According to r²SCAN+rVV10, C10H8AuCl2N3O3 (No. 15) has a unit cell volume (Z = 4) of 1180 Å³.
According to DFT-LDA, TlHF2 (No. 166) has a unit cell volume (hexagonal axes, 12 atoms) of 217.4 Å³.
At the BLYP level, rhombohedral double perovskite Ba2BiTaO6 shows a unit cell volume (hexagonal axes) of 507.2 Å³ and a number of atoms in the cell of 30.
At the DFT (PBEsol) level, lithium copper oxide (LiCu7O4) (No. 12) shows a volume of the unit cell of 298.7 Å³ and a number of formula units Z of 2.
At the DFT-LDA level, platinum boride (Pt2B) (No. 194) shows a unit cell volume of 74.35 Å³ and a number of formula units Z of 2.
According to SCAN, intermetallic VCu (No. 221) has a unit cell volume (2 atoms) of 25.08 Å³ and a volume per atom of 12.54 Å³.
At the MACE-MPA-0 (machine-learned potential) level, zinc indium tin nitride (ZnIn2SnN4) (No. 82) shows a conventional cell volume (16 atoms) of 239.4 Å³ and a volume per atom of 14.96 Å³.
At the r²SCAN+U level, lanthanum cobalt hafnium oxide (La2CoHfO6) (No. 14) shows a volume of the conventional unit cell (20 atoms) of 265.2 Å³.
At the r²SCAN+rVV10 level, Cs4Ag3AuI8 (Pm) shows a conventional cell volume (Z = 1) of 643.7 Å³.
According to PBE+D3(BJ), Janus SnSSe has a cell volume V (3 atoms) of 72.10 Å³.
At the rVV10 level, SnGeBi2Te5 (No. 160) shows a unit cell volume (hexagonal axes) of 936.7 Å³ and a number of formula units Z of 3.
According to PET-OMat-S (machine-learned potential), NaGeP (No. 160) has a unit cell volume (hexagonal axes) of 200.0 Å³, a number of atoms in the cell of 9 and a volume per atom of 22.22 Å³.
According to r²SCAN+U, Cs2Ti5O11 (C2/m) has a unit cell volume (Z = 4) of 1135 Å³.
According to DFT-LDA, gallium orthoniobate (GaNbO4) (No. 82) has a unit cell volume of 298.5 Å³ and a number of atoms in the cell of 12.
According to PET-OMat-S (machine-learned potential), intermetallic TiVCu (No. 65) has a conventional cell volume (12 atoms) of 168.3 Å³.
According to r2SCAN meta-GGA, Ir2GeSi (No. 11) has a unit cell volume of 119.4 Å³ and a number of atoms in the cell of 8.
According to SCAN, intermetallic CaZn2 (No. 74) has a volume of the conventional unit cell of 242.4 Å³ and a number of formula units Z of 4.
According to r²SCAN+rVV10, VMoS4F (No. 160) has a unit cell volume (hexagonal axes) of 366.7 Å³ and a number of formula units Z of 3.
According to DFT (PBEsol), Na8Mo2N4SO3 (P1) has a unit-cell volume (Z = 1) of 290.7 Å³.
According to DFT (PBE), sodium manganese antimonide (Na7Mn2Sb5) (No. 11) has a unit-cell volume of 754.9 Å³ and a number of atoms in the cell of 28.
At the r²SCAN+rVV10 level, OsSiTe (No. 14) shows a volume of the conventional unit cell (Z = 4) of 222.4 Å³ and a volume per atom of 18.53 Å³.
At the vdW-DF-C09 level, K4AgAuSbAs (No. 8) shows a volume of the unit cell (16 atoms) of 477.4 Å³ and a volume per atom of 29.84 Å³.
At the MACE-MPA-0+D3(BJ) (machine-learned potential) level, CaAl2Si2-type BaMg2As2 (P-3m1) shows a unit cell volume (Z = 1) of 132.0 Å³.
At the DFT (PBEsol) level, indium aluminum antimonide (In2AlSb3) (No. 8) shows a cell volume of 785.5 Å³, a number of atoms in the cell of 24 and a volume per atom of 32.73 Å³.
At the r²SCAN+D3(BJ) level, hafnium titanium carbide (HfTiC) (No. 160) shows a cell volume (hexagonal axes, 9 atoms) of 130.5 Å³.
At the r2SCAN meta-GGA level, intermetallic MnGaAl3 (No. 74) shows a volume of the conventional unit cell of 315.0 Å³, a number of formula units Z of 4 and a volume per atom of 15.75 Å³.
According to r2SCAN meta-GGA, Cu2SiTe3 (No. 119) has a unit cell volume of 315.5 Å³ and a number of atoms in the cell of 12.
At the DFT (PBEsol) level, IrPd8 (I4/mmm) shows a cell volume of 260.5 Å³ and a number of formula units Z of 2.
According to r2SCAN meta-GGA, DyAgCu3Au (Cm) has a unit cell volume of 193.1 Å³ and a number of formula units Z of 2.
According to PET-OMat-S (machine-learned potential), alpha-titanium has a volume of the unit cell (2 atoms) of 34.66 Å³ and a volume per atom of 17.33 Å³.
At the SevenNet-l3i5 (machine-learned potential) level, MgAl2HfO6 (R3) shows a volume of the unit cell (hexagonal axes) of 299.2 Å³, a number of atoms in the cell of 30 and a volume per atom of 9.972 Å³.
According to r2SCAN meta-GGA, Na3LuF6 (R3) has a unit cell volume (hexagonal axes) of 422.7 Å³ and a number of formula units Z of 3.